{"compound": "hanawaltite (Cl2Hg7O3)", "system": "under biaxial strain of +1% in the (001) plane", "method": "DSH+SOC", "calculated band gap [eV]": 2.17}
{"compound": "C26H18F8N4O8", "space_group": "P-1, triclinic", "method": "HSE06", "calculated band gap [eV]": 4.35}
{"compound": "Be2C3Si2", "space_group": "I-4m2, tetragonal", "method": "GW (G0W0 from r2SCAN)", "calculated band gap [eV]": 1.81}
{"compound": "Hf2FeIn", "space_group": "P4/mmm", "system": "(110) surface, 4.3 Å film", "method": "HISS", "calculated band gap [eV]": 0.00}
{"compound": "I6MgPu2", "space_group": "C2/m, monoclinic", "method": "HSE06", "calculated band gap [eV]": 1.00}
{"compound": "AsAu2BiNa4", "space_group": "Amm2, orthorhombic", "method": "HSE06", "calculated band gap [eV]": 0.72}
{"compound": "PrPdP", "space_group": "P63/mmc", "method": "r2SCAN", "remark": "4f levels left out", "calculated band gap [eV]": 0.00}
{"compound": "AlHgZr2", "space_group": "Amm2, orthorhombic", "method": "LAK", "calculated band gap [eV]": 0.00}
{"compound": "HoO12P4Rb", "space_group": "P21/c, monoclinic", "method": "HSE06", "remark": "4f levels left out", "calculated band gap [eV]": 7.57}
{"compound": "C12H44Cl6N6O4", "space_group": "P-1, triclinic", "method": "r2SCAN+rVV10", "calculated band gap [eV]": 5.75}
{"compound": "C8H18N2O4", "space_group": "P-1, triclinic", "method": "r2SCAN+rVV10", "calculated band gap [eV]": 5.44}
{"compound": "As5LaY4", "space_group": "C2/m, monoclinic", "method": "HSE06", "calculated band gap [eV]": 0.00}
{"compound": "Ge2Nb2O7", "space_group": "C2/m", "method": "HSE06", "calculated band gap [eV]": 2.83}
{"compound": "strontium carbide", "space_group": "P42/mnm, tetragonal", "method": "HSE06", "calculated band gap [eV]": 3.23}
{"compound": "URuB4", "space_group": "Cmmm", "method": "r2SCAN-L", "calculated band gap [eV]": 0.00}
{"compound": "Sr2OTe", "space_group": "P4/nmm", "method": "DSH", "calculated band gap [eV]": 3.41}
{"compound": "Ag2CdGeSTe3", "space_group": "Cm, monoclinic", "system": "ordering with Cm symmetry, 67% of pairs unlike", "method": "PBEsol", "remark": "doubtful: the gap is so narrow that the bands may be crossed or inverted", "calculated band gap [eV]": 0.11}
{"compound": "HfSSe", "space_group": "P63mc, hexagonal", "method": "r2SCAN", "calculated band gap [eV]": 1.10}
{"compound": "Rh12ZnB6", "space_group": "Im-3", "method": "r2SCAN", "calculated band gap [eV]": 0.00}
{"compound": "Bi2CdFr4", "space_group": "R-3m, rhombohedral", "method": "HSE06", "calculated band gap [eV]": 0.57}
{"compound": "PdInSn", "space_group": "P4mm", "system": "at 4 GPa", "method": "SCAN", "calculated band gap [eV]": 0.00}
{"compound": "O6PdSb2Sr", "space_group": "R3, rhombohedral", "method": "PBEsol+DMFT", "calculated band gap [eV]": 0.73}
{"compound": "Cs3O6Sr2U", "space_group": "C2/m, monoclinic", "method": "HSE06", "calculated band gap [eV]": 2.94}
{"compound": "N4NbTa2V", "space_group": "P-6m2, hexagonal", "method": "r2SCAN", "calculated band gap [eV]": 0.00}
{"compound": "HfN2Ta2Ti", "space_group": "Pm, monoclinic", "method": "HSEsol", "calculated band gap [eV]": 0.00}
{"compound": "TlGeVBr6", "space_group": "P312", "method": "HSE06", "calculated band gap [eV]": 1.53}
{"compound": "Ti4InAs3", "space_group": "P63/mmc", "system": "+3% biaxial strain in the (11-20) plane", "method": "HSE12", "calculated band gap [eV]": 0.00}
{"compound": "Cs2Li2NbTe4", "space_group": "C222, orthorhombic", "method": "HSE06", "calculated band gap [eV]": 0.35}
{"compound": "calcium ferrite-type strontium indate", "system": "under biaxial strain of -1% in the (010) plane", "experiment": "unstrained SrIn2O4 (tunnel structure, Pnma): band gap = 3.6 eV", "method": "M05", "calculated band gap [eV]": 4.51}
{"compound": "RuPt2P6", "space_group": "P-31m", "method": "r2SCAN", "calculated band gap [eV]": 0.00}
{"compound": "Co2Zn", "space_group": "Cmcm, orthorhombic", "method": "HSE06", "calculated band gap [eV]": 0.00}
{"compound": "Zr3HfSe2Te6", "space_group": "P2/m", "method": "rev-vdW-DF2", "calculated band gap [eV]": 0.00}